Within r2SCAN+rVV10, LiAl2(OH)6Br layered double hydroxide is found to have an effective mass of conduction electrons within the a–b plane of 0.47 m0 and a me* along c of 0.57 m0. Within r2SCAN+rVV10, C9H14BrCl3 (P-1) is found to have a me* (13° from [100]) of 3.4 m0, a conduction-band effective mass at 16° from [011] of 4.0 m0 and a conduction-band effective mass at 20° from [01−1] of 13 m0. Within r2SCAN, KCoHfS3 (P2_1/m, monoclinic) is found to have an electron effective mass along the b axis of 0.33 m0, an effective mass of electrons at an angle of 7° to the normal of the (100) plane of 1.0 m0 and an effective electron mass at 7° to the c direction of 3.0 m0. TlAgPuBr6 (P-31c, trigonal) was studied in r2SCAN+rVV10, where its me* along c equals 29 m0. C10H10MnN4O10 (P2_1/c, monoclinic) was studied in r2SCAN+rVV10, where its effective mass of electrons along the crystallographic a axis equals 3.9 m0, its electron effective mass along the b axis equals 6.7 m0 and its electron effective mass perpendicular to the ab plane equals 12 m0. Within r2SCAN+rVV10, CsNa2Sn2Cl7 (Imm2, orthorhombic) is found to have an effective mass of electrons along the crystallographic a axis of 0.25 m0, a me* along c of 0.82 m0 and an electron effective mass along the b axis of 48 m0. Within r2SCAN+U, CaCo2(P2O7)2 (P1, triclinic) is found to have an effective electron mass at 3° to the c direction of 12 m0. Within r2SCAN, KPuO2 (R-3m) is found to have an effective mass of conduction electrons within the a–b plane of 5.8 m0 and a me* along c of 16 m0. Cs2NbNiS4 (Fddd, orthorhombic) was studied in r2SCAN+rVV10, where its effective mass of electrons along the crystallographic a axis equals 9.7 m0 and its electron effective mass along the b axis equals 13 m0. KWO2F3 (Imma, orthorhombic) was studied in r2SCAN, where its effective mass of electrons along the crystallographic a axis equals 2.8 m0, its electron effective mass along the b axis equals 4.2 m0 and its me* along c equals 7.9 m0. Within r2SCAN+rVV10, Mg2CdZn2Te5 (I-4m2, tetragonal) is found to have an effective mass of conduction electrons within the a–b plane of 0.15 m0 and a me* along c of 0.18 m0. ZnIn2O4 (Pnma, orthorhombic) was studied in r2SCAN, where its effective mass of electrons along the crystallographic a axis equals 0.22 m0, its me* along c equals 0.25 m0 and its electron effective mass along the b axis equals 0.25 m0. Within r2SCAN+rVV10, Na2TlCl5 (Cmcm, orthorhombic) is found to have a me* along c of 0.47 m0, an effective mass of electrons along the crystallographic a axis of 0.69 m0 and an electron effective mass along the b axis of 1.3 m0. K2AcPuS4 (P2/m, monoclinic) was studied in r2SCAN+rVV10, where its electron effective mass along the b axis equals 2.9 m0 and its effective mass of electrons at an angle of 7° to the normal of the (100) plane equals 29 m0. SrZrO3 (R-3c) was studied in r2SCAN, where its effective mass of conduction electrons within the a–b plane equals 0.84 m0 and its me* along c equals 0.85 m0. CuNiGaF6 (P-31c) was studied in r2SCAN+U, where its effective mass of conduction electrons within the a–b plane equals 0.49 m0 and its me* along c equals 0.53 m0.